Simulation summary

Task: estimate the r2SCAN+U result for WCl3 (R-3).
Answer: theoretical density 4.68 g/cm³ and ΔE vs. competing phases -134 meV atom⁻¹

Task: estimate the r²SCAN result for Na2MgF4 (I4/mmm).
Answer: theoretical density 2.78 g/cm³ and ΔE vs. competing phases 58 meV atom⁻¹

Q: What does r²SCAN give for AlB3O6 (C2)?
A: The theoretical density is 2.43 g/cm³, the ΔE vs. competing phases is 59 meV atom⁻¹ and the cohesive energy is 6.62 eV per atom.

Task: estimate the r²SCAN result for Cs3ZnP2H (Cm).
Answer: theoretical density 3.05 g/cm³, ΔE vs. competing phases 57 meV atom⁻¹ and cohesive energy 2.24 eV per atom

Task: estimate the r²SCAN result for Cs2Pd3Tl4In (R-3m).
Answer: theoretical density 8.26 g/cm³, ΔE vs. competing phases 21 meV atom⁻¹, cohesive energy 2.74 eV per atom and density of states at the Fermi level 0.43 per eV per atom

Q: What does r²SCAN give for LaNiSn (P-6m2)?
A: The theoretical density is 7.30 g/cm³, the cohesive energy is 4.55 eV per atom and the density of states at the Fermi level is 0.776 per eV per atom.

Task: estimate the GGA-PBEsol result for TbSc4S5 (I4/m).
Answer: theoretical density 4.65 g/cm³ and density of states at the Fermi level 0.47 per eV per atom

Task: estimate the r²SCAN result for Mg4Ir4SiC (C2) (no spin).
Answer: theoretical density 9.37 g/cm³, cohesive energy 5.18 eV per atom and density of states at the Fermi level 0.174 per eV per atom

Task: estimate the r2SCAN+rVV10 result for NaAg2TaTe4 (I-42m).
Answer: theoretical density 6.38 g/cm³, ΔE vs. competing phases 30 meV atom⁻¹ and cohesive energy 3.62 eV per atom

Q: What does r2SCAN+rVV10 give for AgCuHgI2Br2 (C2)?
A: The theoretical density is 6.00 g/cm³, the ΔE vs. competing phases is 30 meV atom⁻¹ and the cohesive energy is 2.33 eV per atom.

Q: What does r²SCAN give for SrGa2Te4 (I422)?
A: The theoretical density is 5.22 g/cm³, the ΔE vs. competing phases is 12 meV atom⁻¹ and the cohesive energy is 3.24 eV per atom.

Task: estimate the r²SCAN result for Ti3Sb (Cmme).
Answer: theoretical density 6.14 g/cm³, ΔE vs. competing phases 52 meV atom⁻¹, cohesive energy 4.54 eV per atom and density of states at the Fermi level 0.63 per eV per atom